First-principles data

PBEsol predicts that CeSbTe in #129 has a volume of the unit cell (6 atoms) of 168.7 Å³. PBEsol gives ZrTiGe in Ima2 a volume of the conventional unit cell (Z = 4) of 212.6 Å³. SevenNet-0 (machine-learned potential) gives TiGd3O in #115 a unit cell volume (5 atoms) of 118.8 Å³ and a volume per atom of 23.75 Å³. HSE06+D3(BJ) predicts that C6H4Br2O2Se in #7 has a unit cell volume of 415.3 Å³, a number of atoms in the cell of 30 and a volume per atom of 13.84 Å³. MACE-MPA-0 (machine-learned potential) predicts that Bi2LuN3 in #71 has a volume of the conventional unit cell of 191.5 Å³ and a number of formula units Z of 2. PBE+U gives Sn2Mn2SrO7 in #63 a unit cell volume of 851.0 Å³ and a number of formula units Z of 4. PET-OMat-S (machine-learned potential) predicts that CoAg2Cu in R3m has a volume of the unit cell (hexagonal axes, Z = 3) of 176.7 Å³ and a volume per atom of 14.73 Å³. r²SCAN predicts that PbTi2HfC2 in #194 has a conventional cell volume (12 atoms) of 174.5 Å³ and a volume per atom of 14.54 Å³. PBEsol predicts that La2SSeH2 in P-3m1 has a unit cell volume of 108.6 Å³, a number of formula units Z of 1 and a volume per atom of 18.10 Å³. PBEsol predicts that YZrAs in P4/nmm has a cell volume (Z = 2) of 129.7 Å³ and a volume per atom of 21.62 Å³. r²SCAN predicts that SrCuSe2 in Cmcm has a unit cell volume of 419.9 Å³, a number of atoms in the cell of 16 and a volume per atom of 26.25 Å³. r²SCAN gives TlLi5S4 in #115 a unit-cell volume (Z = 2) of 376.0 Å³. r²SCAN predicts that Sc2As in #62 has a cell volume V (12 atoms) of 239.9 Å³. r²SCAN gives Mn2Fe2Zn in P4/nmm a cell volume V (Z = 2) of 130.2 Å³. EAM (force field) predicts that Ti2WPd in P4/mmm has a volume of the unit cell of 67.02 Å³ and a number of atoms in the cell of 4. PBEsol predicts that Sc2YGaSiO8 in Cm has a unit cell volume (26 atoms) of 302.5 Å³. r²SCAN predicts that W2CuYO8 in #2 has a volume of the unit cell (Z = 1) of 154.3 Å³. r²SCAN gives Al3Co4Ta in #139 a volume of the conventional unit cell of 195.2 Å³, a number of formula units Z of 2 and a volume per atom of 12.20 Å³. PET-OMAD-S (machine-learned potential) predicts that AlB3P3As in #6 has a unit cell volume of 112.8 Å³ and a number of formula units Z of 1. r²SCAN predicts that Mn2TiZrGe2 in #38 has a conventional cell volume (36 atoms) of 585.4 Å³. PBEsol gives ScY2Zn in #123 a unit cell volume (4 atoms) of 98.68 Å³. r2SCAN+rVV10 gives AgLuSe2 in #164 a unit cell volume of 91.84 Å³ and a number of atoms in the cell of 4. optPBE-vdW predicts that GaRu2Sc3 in #123 has a unit cell volume of 104.7 Å³ and a number of atoms in the cell of 6. SevenNet-0 (machine-learned potential) predicts that PbSn3Te4 in #221 has a volume of the conventional unit cell (Z = 1) of 269.0 Å³ and a volume per atom of 33.63 Å³.